First-principles data

| crystal | symmetry | case | method | remark | result |
|---|---|---|---|---|---|
| Li3TiV2O6 | P-1 | - | r2SCAN+U shifted to the HSE06 gap | - | 589 nm refractive index along an indicatrix axis inclined at 51° to b 2.33; refractive index at 589 nm at 35° to the c axis 2.07; refractive index for 589 nm light polarised at an angle of 18° to the a-axis 2.65 |
| tetragonal Hf<sub>3</sub>ZrRh<sub>2</sub> | P4mm | - | r2SCAN | - | shortest Hf–Rh bond length 2.81 angstrom; shortest Zr–Rh bond length 2.86 angstrom |
| BaCaGeS4 | P21/m, no. 11 | - | AM05 | doubtful: it includes the strain energy of another functional's geometry | ΔH<sub>f</sub> -1.4 eV/atom |
| monoclinic KAu(SO<sub>4</sub>)<sub>2</sub> | C2/c | - | r2SCAN + SOC | The holes are so heavy that they may hop rather than move in bands, which the calculation assumes | relaxation-time-normalized electrical conductivity of the undoped crystal at 900 K 4.7e-05 ×10¹⁸ per Ω m s |
| Y2Pd3AgAl4 | P-4m2 | - | r2SCAN | - | mean Bader basin volume V<sub>Bader</sub> of Y 16.4 Å³; mean Bader basin volume V<sub>Bader</sub> of Pd 30.1 Å³; mean Bader basin volume V<sub>Bader</sub> of Ag 24.4 Å³; mean Bader basin volume V<sub>Bader</sub> of Al 9.9 Å³ |
| orthorhombic LiGdH<sub>2</sub>O (001) surface | Pnma | - | r2SCAN | - | surface ionization energy 5.0 eV |
| orthorhombic Ti<sub>2</sub>VSi<sub>6</sub> | C222 | - | r2SCAN | - | mean Bader basin volume V<sub>Bader</sub> of Ti 9.5 Å³; mean Bader basin volume V<sub>Bader</sub> of V 10.2 Å³; mean Bader basin volume V<sub>Bader</sub> of Si 15.3 Å³ |
| hexagonal Y<sub>2</sub>HfZn<sub>6</sub> | P6/mmm | - | r2SCAN | - | incompressibility 87 GPa |
| orthorhombic TiAl<sub>2</sub> | Pmmn | - | optPBE-vdW | - | DOS near E<sub>F</sub> (about ±0.2 eV) 0.696 states/eV per atom |
| Ca5Nb4O15 | P-3m1 | electrons | HSE06 + SOC | - | thermoelectric power at 600 K and a carrier density of 1e+18 cm⁻³ -749 μV K⁻¹; thermoelectric power at 600 K and a carrier density of 1e+19 cm⁻³ -551 μV K⁻¹; thermoelectric power at 600 K and a carrier density of 1e+20 cm⁻³ -357 μV K⁻¹; thermoelectric power at 600 K and a carrier density of 1e+21 cm⁻³ -173 μV K⁻¹ |
| VPd6Te | P4/mmm | - | r2SCAN | - | principal EFG component V<sub>zz</sub> at the V site -2.80 ×10²¹ V/m²; asymmetry parameter of the electric field gradient at V 0.00; magnitude of e²qQ/h at the V site 3.52 MHz; highest ν<sub>NQR</sub>(V) 0.755 MHz; principal EFG component V<sub>zz</sub> at the Te site 7.84 ×10²¹ V/m²; asymmetry parameter of the electric field gradient at Te 0.00 |
| cubic PdNiZnIn (110) surface | F-43m | 8.7 Å thick layer | vdW-DF-cx | - | E<sub>vac</sub> − E<sub>F</sub> 4.7 eV |
| Ag2PbGeS4 | Ama2 | - | r2SCAN | - | effective mass of electrons 0.56 m₀ |
| C10H9N3OS | P-1 | - | r2SCAN+rVV10 | - | C<sub>24</sub> -0.7 GPa; C<sub>25</sub> 1.7 GPa; C<sub>26</sub> 0.4 GPa; C<sub>34</sub> 4.2 GPa; C<sub>35</sub> -6.1 GPa; C<sub>36</sub> 1.8 GPa |
| orthorhombic Pt<sub>2</sub>PdSi | Cmcm | - | r2SCAN | - | lightness (L*) 78; a* 2; b* coordinate in CIELAB colour space 3; CIE 1976 a,b chroma 4 |
| trigonal Ni<sub>3</sub>CuAl<sub>6</sub> | P3m1 | Ga<sub>Al</sub> defect (site 1 of 6), doped with 4.17% gallium | r2SCAN | - | DOS near E<sub>F</sub> (about ±0.4 eV) 0.215 states/eV per atom |